Computed values

compound  space group  method  result
CeAm2O4  Pbam  r2SCAN+U  conventional cell volume (14 atoms) 224.8 Å³
Ca4SnTe5  P-3m1  DFT (r2SCAN)  conventional cell volume (Z = 1) 328.1 Å³